Computed values

Within r2SCAN+rVV10, La2YFeBi (P4/mmm) is found to have a ⟨V_Bader⟩(La) of 25.4 Å³, a ⟨V_Bader⟩(Y) of 18.7 Å³, a ⟨V_Bader⟩(Fe) of 20.5 Å³ and a ⟨V_Bader⟩(Bi) of 48.3 Å³.
C6H10O3 (C2/c) was studied in r2SCAN+rVV10, where its ⟨V_Bader⟩(C) equals 7.4 Å³, its ⟨V_Bader⟩(H) equals 5.5 Å³ and its ⟨V_Bader⟩(O) equals 15.9 Å³.
Within r2SCAN+rVV10, Y6C2O (C2/m) is found to have a ⟨V_Bader⟩(Y) of 22.3 Å³, a ⟨V_Bader⟩(C) of 20.8 Å³ and a ⟨V_Bader⟩(O) of 14.4 Å³.
Within r2SCAN, BaTiNiP2 (I-4m2) is found to have a ⟨V_Bader⟩(Ba) of 25.9 Å³, a ⟨V_Bader⟩(Ti) of 10.2 Å³, a ⟨V_Bader⟩(Ni) of 14.4 Å³ and a ⟨V_Bader⟩(P) of 25.2 Å³.
Lu2Mo3O12 (C2/c) was studied in r2SCAN, where its ⟨V_Bader⟩(Lu) equals 11.6 Å³, its ⟨V_Bader⟩(Mo) equals 9.5 Å³ and its ⟨V_Bader⟩(O) equals 13.8 Å³.
Rh2IrZn (P4/mmm) was studied in r2SCAN, where its ⟨V_Bader⟩(Rh) equals 14.5 Å³, its ⟨V_Bader⟩(Ir) equals 14.7 Å³ and its ⟨V_Bader⟩(Zn) equals 11.1 Å³.
AgZn4Ga (F-43m) was studied in r2SCAN, where its ⟨V_Bader⟩(Ag) equals 19.0 Å³, its ⟨V_Bader⟩(Zn) equals 14.1 Å³ and its ⟨V_Bader⟩(Ga) equals 17.9 Å³.
Within r2SCAN, MgPd8Sb2 (Immm) is found to have a ⟨V_Bader⟩(Mg) of 5.5 Å³, a ⟨V_Bader⟩(Pd) of 17.8 Å³ and a ⟨V_Bader⟩(Sb) of 17.1 Å³.
Within r2SCAN, Co3NiPt4 (I4/mmm) is found to have a ⟨V_Bader⟩(Co) of 9.9 Å³, a ⟨V_Bader⟩(Ni) of 10.2 Å³ and a ⟨V_Bader⟩(Pt) of 16.6 Å³.
Within r2SCAN, Y2Pt3AlSi4 (P-4m2) is found to have a ⟨V_Bader⟩(Y) of 14.8 Å³, a ⟨V_Bader⟩(Pt) of 25.3 Å³, a ⟨V_Bader⟩(Al) of 7.0 Å³ and a ⟨V_Bader⟩(Si) of 14.7 Å³.
Within r2SCAN, La3Pt2Ge3 (Cmcm) is found to have a ⟨V_Bader⟩(La) of 22.5 Å³, a ⟨V_Bader⟩(Pt) of 26.4 Å³ and a ⟨V_Bader⟩(Ge) of 24.0 Å³.
Within r2SCAN+rVV10, Rb3U2NpSe6 (C2/m) is found to have a ⟨V_Bader⟩(Rb) of 28.6 Å³, a ⟨V_Bader⟩(U) of 23.0 Å³, a ⟨V_Bader⟩(Np) of 22.7 Å³ and a ⟨V_Bader⟩(Se) of 38.4 Å³.
SbTeI (C2/m) was studied in r2SCAN+rVV10, where its ⟨V_Bader⟩(Sb) equals 25.8 Å³, its ⟨V_Bader⟩(Te) equals 37.5 Å³ and its ⟨V_Bader⟩(I) equals 43.8 Å³.
C3H12F3N (Pnma) was studied in r2SCAN+rVV10, where its ⟨V_Bader⟩(C) equals 9.5 Å³, its ⟨V_Bader⟩(H) equals 4.8 Å³, its ⟨V_Bader⟩(N) equals 9.1 Å³ and its ⟨V_Bader⟩(F) equals 17.8 Å³.
Y(SeO3)2 (P21/c) was studied in r2SCAN, where its ⟨V_Bader⟩(Y) equals 12.3 Å³, its ⟨V_Bader⟩(Se) equals 14.0 Å³ and its ⟨V_Bader⟩(O) equals 15.1 Å³.
Within r2SCAN+U+rVV10, Tl3MnCl6 (P-1) is found to have a ⟨V_Bader⟩(Tl) of 28.5 Å³, a ⟨V_Bader⟩(Mn) of 11.3 Å³ and a ⟨V_Bader⟩(Cl) of 29.7 Å³.